1. UNi4Al in F-43m: r2SCAN meta-GGA incompressibility 174 GPa
2. Rb2SeF4Br2 in I4/mmm, barium-for-rubidium substitution (Ba_Rb), 1 in 8: mBEEF (remark: doubtful: it includes the strain energy of another functional's geometry) substitution energy -2.27 eV
3. LaAsO3 in P2_1/m: r2SCAN meta-GGA electron effective mass 1.30 mₑ
4. Ag4TiSe4 in I-42m: r2SCAN+rVV10 (remark: has imaginary modes; without LO-TO splitting) top zone-centre optical mode 304 1/cm
5. Ta3Pd in Pm-3n: DFT-LDA lowest optical phonon frequency at Γ (imaginary shown as negative) 87.19 1/cm
6. CoNbO4 in C2/m, (010) slab, outermost layer CoNbO4, subsurface CoNbO4: r2SCAN+U energy of occupied surface states above the valence band maximum 0.62 eV, unoccupied surface-state depth (Ec − Ess) 0.18 eV, mean tensile surface stress (τ11 + τ22)/2 1.4 N/m
7. alpha-ZnP2, carbon-for-phosphorus substitution (C_P), site 8b at 0.01 0.02 0.37: r2SCAN with HSE06 band edges PL FWHM (300 K, electron capture, initial charge 0) 0.24 eV
8. alpha-Al2O3, carbon–silicon defect pair (C_O–Si_Al): HSE06 hybrid DFT acceptor ionization energy (-/0) 4.78 eV, Ec − ε(-/0) 3.33 eV, ε(3-/-) − Ev 7.56 eV, Ec − ε(3-/-) 0.55 eV
9. AgAlS2 in P3m1, tin-for-sulfur substitution (Sn_S) (4-fold site), 1 in 18: r2SCAN meta-GGA substitution energy 4.32 eV
10. AgGaSn2 in P4/mmm, 119Sn Mössbauer parameters: r2SCAN meta-GGA δIS (Sn, rel. to CaSnO3 or SnO2) 2.72 mm/s, quadrupole splitting ΔEQ of Sn 0.10 mm/s, principal EFG component Vzz at the Sn site -1.23 ×10²¹ V/m², EFG asymmetry parameter η at the Sn site 0.00
11. C16H12CdN6S4 in P2_1/c: r2SCAN+rVV10 elastic modulus c44 8.6 GPa, elastic modulus c55 10.0 GPa, elastic modulus c66 6.1 GPa, elastic modulus c15 2.0 GPa, elastic modulus c25 -2.2 GPa, elastic modulus c35 3.9 GPa
12. Bi3SbS4Br4 in P1: rVV10 incompressibility 26 GPa
13. orthorhombic SrZrO3 in Pnma, zirconium-on-strontium antisite defect (Zr_Sr): r2SCAN with HSE06 band edges (remark: further charges may be stable) E_ZPL (hole capture, initial charge +1) 4.74 eV, average phonon energy for hole capture in charge state +1 56 meV, lower bound on the Huang–Rhys factor S for hole capture in charge state +1 19.2, classical activation barrier to radiationless hole capture at a centre of charge +1 3.10 eV, Eem (radiative h⁺ capture, initial charge +1) 3.66 eV
14. FeNi5Pt2 in I4/mmm: r2SCAN meta-GGA magnetic polarization J 0.89 T, Fermi-level spin polarization -50 %
15. SnGe3STe3 in Pm: GGA-PBEsol V/N 26.0 Å^3/atom
16. In3SbTe2 in Immm, (100) slab, 6.5 Å film: HSE06 hybrid DFT DOS near EF (about ±0.2 eV) 0.476 states/eV per atom
17. Mo2IrNi in P4/mmm: GGA-PBEsol C13 225.8 GPa, C33 468.7 GPa, C44 185.5 GPa, directionally averaged bare plasma frequency 6.112 eV, unscreened plasma energy in the basal plane 6.515 eV, bare c-axis plasma frequency ωp,c 5.214 eV
18. MoSi2-type Ti2Zn: r2SCAN meta-GGA superconducting critical temperature Tc at μ* = 0.10 4.4 K, superconducting critical temperature Tc at μ* = 0.16 1.9 K
19. Ag3IF2 in C2/m: r2SCAN shifted to the HSE06 gap calculated absorption edge offset above Eg 0.20 eV, optical absorption edge at 10 μm⁻¹ (direct transitions only) 3.55 eV, direct absorption coefficient at 589 nm 0.00 per μm, ideal solar cell efficiency η (thickness L = 0.5 μm, direct absorption) 16.2 %
20. Mg3Cu2 in P-3m1: GGA-PBEsol DOS near EF (about ±0.2 eV) 0.463 states/eV per atom, directionally averaged bare plasma frequency 7.299 eV, unscreened plasma energy in the basal plane 7.222 eV, bare c-axis plasma frequency ωp,c 7.451 eV, (ρλ)_avg over directions 8.552 10⁻¹⁶ Ω m², resistivity–mean free path product in the basal plane 8.974 10⁻¹⁶ Ω m²
21. TmY2N3 in P-3m1: r2SCAN meta-GGA splitting of the top two valence bands 0.00 eV
22. Zn3Sn2SiP6 in C2, on the lattice of Zn3SiGe2P6: PET-OMat-S (machine-learned potential) (remark: without LO-TO splitting) top zone-centre optical mode 508 1/cm
23. MnP-type PdGe in Pnma: derived from r2SCAN and from the RPA on formation and cohesion (on r2SCAN's orbitals) absolute difference between the RPA and DFT formation energies 0.01 eV/atom
24. CaNi2Si in P63/mmc: r2SCAN meta-GGA g(EF) 0.54 per eV per atom
25. CBr2Se4 in Pna2_1, at 1 GPa: DFT-LDA calculated Eg^dir 1.177 eV
26. Lu4Zr3O12 in P-1, (111) slab: r2SCAN meta-GGA E_surf 1.01 J/m^2
27. Ni6AlGe in P4/mmm: r2SCAN with spin–orbit coupling MCA energy 0.0007 meV per magnetic atom, net spin magnetization 0.16 T
28. baddeleyite (ZrO2), germanium–yttrium defect pair (Ge_Zr–Y_Zr): r2SCAN meta-GGA binding energy (positive means attraction) for Ge_Zr (q = +1) + Y_Zr (q = -1) -> (Ge_Zr–Y_Zr) (q = 0) 0.59 eV, binding energy (positive means attraction) for Ge_Zr (q = 0) + Y_Zr (q = -1) -> (Ge_Zr–Y_Zr) (q = -1) 0.30 eV, binding energy (positive means attraction) for Ge_Zr (q = -2) + Y_Zr (q = -1) -> (Ge_Zr–Y_Zr) (q = -3) -0.21 eV
29. Ba2Zn2AsPO in Cm, at 300 K: r2SCAN meta-GGA median mean free path (MFP) of heat-conducting phonons 33 nm, median heat-carrier speed 2.2 km s⁻¹, median relaxation time of heat-carrying phonons 12 ps
30. SnTa2O6 in C2/c, titanium-for-tantalum substitution (Ti_Ta), in the growth that favours it most: r2SCAN with HSE06 band edges (remark: further charges may be stable) formation energy with the Fermi level at midgap 0.24 eV
31. SnGe3 in P-4m2, +1% biaxial strain in the (001) plane: r2SCAN meta-GGA DOS near EF (about ±0.2 eV) 0.039 states/eV per atom, energy relative to the unstrained structure 1.533 meV/atom, ⟨σ∥⟩ (tension positive) 1.055 GPa
32. titanium dioxide (110) (brookite structure)–vanadium(110) interface: r2SCAN+rVV10 interface distance d_int 1.09 Å